compound & symmetry & system & functional & relative increase in electron-phonon resistivity with temperature at 300 K in r²SCAN (spin-orbit correction included, if any) [% per K] \\
\hline
SrLa$_8$Ir$_4$ intermetallic & C2/m & - & Ziman's formula (on r2SCAN's electron-phonon coupling, with PBEsol's spin-orbit correction) & 0.340 \\
Hf4RhHg & P4/mmm & - & Ziman's formula (on r2SCAN's electron-phonon coupling, with PBEsol's spin-orbit correction) & 0.346 \\
BaHg$_2$Sn$_2$ intermetallic & P4/nmm & spin-orbit: if heavy & Ziman's formula (on r2SCAN's electron-phonon coupling, with PBEsol's spin-orbit correction) & 0.337 \\
Hf2CN & Fd-3m & spin-orbit: if heavy & Ziman's formula (on r2SCAN's electron-phonon coupling, with PBEsol's spin-orbit correction) & 0.458 \\